Within r2SCAN meta-GGA, MgTi5Rh6 (space group Immm) is found to have an imaginary part of the interband dielectric function at 0.5 eV of 67, an imaginary part of the interband dielectric function at 0.75 eV of 33, an imaginary part of the interband dielectric function at 1 eV of 24, an imaginary part of the interband dielectric function at 1.25 eV of 19, an imaginary part of the interband dielectric function at 1.5 eV of 18 and an imaginary part of the interband dielectric function at 2 eV of 15.
Y3Rh4Zn4 (space group Immm) was studied in r2SCAN meta-GGA, where its imaginary part of the interband dielectric function at 0.5 eV equals 69, its imaginary part of the interband dielectric function at 0.75 eV equals 54, its imaginary part of the interband dielectric function at 1 eV equals 43, its imaginary part of the interband dielectric function at 1.25 eV equals 38, its imaginary part of the interband dielectric function at 1.5 eV equals 34 and its imaginary part of the interband dielectric function at 2 eV equals 28.
Within r2SCAN meta-GGA, Ta4NiB (space group P4/mcc) is found to have an imaginary part of the interband dielectric function at 0.5 eV of 87, an imaginary part of the interband dielectric function at 0.75 eV of 62, an imaginary part of the interband dielectric function at 1 eV of 57, an imaginary part of the interband dielectric function at 1.25 eV of 44, an imaginary part of the interband dielectric function at 1.5 eV of 33 and an imaginary part of the interband dielectric function at 2 eV of 22.
Within r2SCAN meta-GGA, Y3Sc (space group Pmm2) is found to have an imaginary part of the interband dielectric function at 0.5 eV of 25, an imaginary part of the interband dielectric function at 0.75 eV of 29, an imaginary part of the interband dielectric function at 1 eV of 28, an imaginary part of the interband dielectric function at 1.25 eV of 24, an imaginary part of the interband dielectric function at 1.5 eV of 21 and an imaginary part of the interband dielectric function at 2 eV of 19.
V2Ni9Sn (space group P4/mmm) was studied in r2SCAN meta-GGA, where its imaginary part of the interband dielectric function at 0.5 eV equals 52, its imaginary part of the interband dielectric function at 0.75 eV equals 54, its imaginary part of the interband dielectric function at 1 eV equals 58, its imaginary part of the interband dielectric function at 1.25 eV equals 56, its imaginary part of the interband dielectric function at 1.5 eV equals 57 and its imaginary part of the interband dielectric function at 2 eV equals 36.
W2MnB2 (space group P4/mbm) was studied in r2SCAN meta-GGA, where its imaginary part of the interband dielectric function at 3 eV equals 16 and its imaginary part of the interband dielectric function at 5 eV equals 13.
Pt2SbTe2 (space group P63/mmc) was studied in r²SCAN+rVV10, where its imaginary part of the interband dielectric function at 0.5 eV equals 52, its imaginary part of the interband dielectric function at 0.75 eV equals 42, its imaginary part of the interband dielectric function at 1 eV equals 54, its imaginary part of the interband dielectric function at 1.25 eV equals 43, its imaginary part of the interband dielectric function at 1.5 eV equals 26 and its imaginary part of the interband dielectric function at 2 eV equals 18.
SrPd4Al6 (space group P-6m2) was studied in r2SCAN meta-GGA, where its imaginary part of the interband dielectric function at 3 eV equals 6.9 and its imaginary part of the interband dielectric function at 5 eV equals 5.6.